Calculated properties

| compound | space group | system | method | remark | result |
|---|---|---|---|---|---|
| Aem2 Bi2TeO5(100) on I4/mmm SnF4(001) | - | - | r2SCAN+rVV10 | - | W<sub>sep</sub> 0.25 J m⁻²; shortest distance across the interface 2.98 Å; dipole-induced potential shift at the interface -1.55 eV |
| KCeAuTe3 | P21/m | - | r2SCAN+rVV10 | - | mean atomic volume 33.7 A^3/atom |
| Cs2SiCl6 | Fm-3m | - | r2SCAN+rVV10 shifted to the HSE06 gap | - | threshold energy for direct absorption of 10 per micrometer 7.97 eV; α<sub>direct</sub> at λ = 589 nm 0.00 per μm; theoretical maximum power conversion efficiency of a 0.5 μm thick solar cell from direct absorption 0.0 % |
| ZrZnAl | P-6m2 | - | r2SCAN | - | D(E<sub>F</sub>) 0.35 per eV per atom |
| CsRbH<sub>2</sub>I<sub>4</sub> | I422 | - | MS0 | - | conduction-band effective mass 0.71 mₑ |
| CoAuS<sub>2</sub> | R-3m | - | r2SCAN | - | vibrational frequency with the highest IR intensity 428 cm^-1; intensity of the strongest IR band 25.6 km/mol; combined IR intensity of all vibrational modes 38.6 km/mol; maximum polar LO phonon wavenumber 430 cm^-1 |
| MgHgSi<sub>2</sub>As<sub>4</sub> | I-4 | - | HSE06 | - | calculated E<sub>gap</sub> 1.55 eV |
| PdNi3Ge2 | P3m1 | - | PBEsol | - | ρ 9.508 g/cm3; nearest-neighbor distance averaged over all atoms 2.399 Å; length of lattice vector a 4.010 Å; c 10.73 Å; average distance from the Pd site to the atoms in its nearest-neighbour shell 2.622 Å |
| double perovskite WMnCa2O6 | - | - | HSE06 | - | calculated E<sub>gap</sub> 3.07 eV |
| Zr<sub>5</sub>Si<sub>3</sub>/AlSb(001) interface | - | - | r2SCAN with HSE06 band edges | this method failed a lab check: a barrier's change between two contacts on one III–V crystal; this method failed a lab check: a barrier's change between two nitrides or other such compounds on Si or Ge | n-SBH 1.10 eV; p-SBH 0.473 eV |
| GeVO<sub>4</sub> | I-4 | - | r2SCAN+U | - | J<sub>s</sub> 0.11 T |
| SrHfS<sub>4</sub> (001) surface | P4<sub>2</sub>/mmc | - | r2SCAN+rVV10 | perhaps lowered by a distortion | specific surface energy 0.34 J m⁻² |
| CaAg(111) contact to CaO(100) | - | - | r2SCAN+rVV10 with HSE06 band edges | this method failed a lab check: a barrier's change between two metals on one substrate | n-SBH 1.51 eV; p-SBH 3.80 eV |
| Bi2O2(SO4) | C2/c | F on O's site, site 8f at 0.25 0.47 0.62, in the growth that favours it most | r2SCAN with HSE06 band edges | - | formation energy for E<sub>F</sub> in the middle of the band gap -0.06 eV |
| Ti<sub>2</sub>FeNi | Fm-3m | - | r2SCAN | - | interband ε<sub>2</sub> at 0.5 eV 39; interband ε<sub>2</sub> at 0.75 eV 22; interband ε<sub>2</sub> at 1 eV 21; interband ε<sub>2</sub> at 1.25 eV 25; interband ε<sub>2</sub> at 1.5 eV 21; interband ε<sub>2</sub> at 2 eV 21 |
| sillimanite-type LiZn(SO<sub>4</sub>)F | - | - | r2SCAN shifted to the HSE06 gap | - | refractive index in the long-wavelength limit 1.60; high-frequency dielectric constant 2.57; real part of the complex refractive index at 589 nm 1.61; static electronic birefringence 0.015; birefringence value (Δn) at λ = 589 nm 0.016; Abbe coefficient 83 |
| Sc<sub>2</sub>SnP | Cmcm | - | r2SCAN | - | unscreened free-carrier plasma energy ħω_p 2.95 eV; minimum Drude plasma frequency over polarization directions 2.36 eV; first (lowest) plasmon energy 15.91 eV; opaque-surface solar absorptance α<sub>sol</sub> 56 %; fraction of daylight transmitted by a 10-nm-thick film 28 %; spectral extent of optical hyperbolicity 0.00 eV |
| SrAc<sub>2</sub>S<sub>2</sub>H<sub>4</sub> | I4/mmm | - | PET-MAD-S 1.6+D3(BJ) (machine-learned potential) | - | lowest optical-branch frequency at the BZ center (negative for an imaginary mode) 57.57 cm^-1 |
| Cs<sub>2</sub>PbCdO<sub>4</sub> | I-4 | - | G0W0@HSE06 | - | minimum direct G0W0 band gap (HSE06 starting point) 3.19 eV; excess of the smallest direct quasiparticle bandgap over the fundamental one in one-shot GW from HSE06 0.00 eV |
| luberoite (Pt<sub>5</sub>Se<sub>4</sub>) | - | temperature: 600 K | r2SCAN | - | median mean free path of heat-carrying phonons 30 nm; median group velocity of heat-carrying phonons 1.8 km/s; median phonon scattering time for heat-carrying modes 16 ps |
| BaSc7Sb4S4 | Pmmm | - | PBEsol | - | net magnetization 0.00 μ_B/atom |
| Ag<sub>2</sub>S | Cmcm | holes | r2SCAN + spin-orbit coupling | - | peak relaxation-time-normalized power factor at 300 K 28 ×10¹⁰ W/(m K² s); peak relaxation-time-normalized power factor at 600 K 68 ×10¹⁰ W/(m K² s); peak relaxation-time-normalized power factor at 900 K 98 ×10¹⁰ W/(m K² s) |
| Zr<sub>5</sub>Pb<sub>3</sub> | P6<sub>3</sub>/mcm | - | r2SCAN | - | ε<sub>1</sub> at 633 nm 1.7; imaginary part of the dielectric constant at a wavelength of 633 nm 21 |
| Rb2TlAs | P21/m | - | r2SCAN+rVV10 | - | calculated minimum vertical gap between the valence and conduction bands 0.68 eV; calculated E<sub>gap</sub> with SO coupling 0.68 eV |
| SrLaSn | P63/mmc | - | r2SCAN | - | magnitude of C<sub>Q</sub>(La) 18.8 MHz; position of the highest-frequency peak in the lanthanum NQR spectrum 4.04 MHz; zz component of the Sn electric-field-gradient tensor in its principal axis system 4.50 ×10²¹ V/m²; asymmetry parameter of the electric field gradient at Sn 0.00 |
| NiNbO<sub>4</sub> | I4<sub>1</sub>md | - | r2SCAN+U | - | density of states effective mass for electrons 9.1 mₑ; N<sub>c</sub> at 300 K 6.9e+20 per cm³; ΔE to next CB (same spin) 0.00 eV; energy of the opposite-spin conduction band minimum above the CBM 1.59 eV; hole effective mass m<sub>p</sub>* 2.1 mₑ; hole DOS effective mass 1.6 mₑ |
| Sr<sub>2</sub>ZrSnO<sub>6</sub> | P2<sub>1</sub>/c | - | DD-PBE0 | - | calculated minimum vertical band gap 6.504 eV |
| Li<sub>3</sub>Nb<sub>4</sub>O<sub>12</sub> | P1 | - | r2SCAN | - | C<sub>24</sub> 10.6 GPa; C<sub>25</sub> 0.2 GPa; C<sub>26</sub> 7.3 GPa; C<sub>34</sub> 2.9 GPa; C<sub>35</sub> 3.2 GPa; C<sub>36</sub> -4.0 GPa |
| Y3P | P63/mmc | (10-12) surface | PBEsol | - | specific surface energy 1.03 J m⁻² |
| Y4SnGe2 | I-42d | - | r2SCAN | metallic, and in good metals electrons carry most of the heat | bulk/shear modulus ratio 1.62; longitudinal sound velocity v<sub>L</sub> 4.68 km/s; transverse speed of sound 2.72 km/s; average speed of sound 3.02 km/s; Debye temperature (Θ<sub>D</sub>) 303 K; minimum lattice thermal conductivity 0.64 W/mK |
| La<sub>3</sub>Rh<sub>4</sub>Ge<sub>4</sub> | I-43m | - | r2SCAN | - | μ_La 0.07 μB; μ_Rh 0.12 μB |
| Cs2CoU3O12 | R-3m | - | r2SCAN+U | - | formation energy relative to the convex hull 65 meV/atom; ρ 6.64 g/cm3 |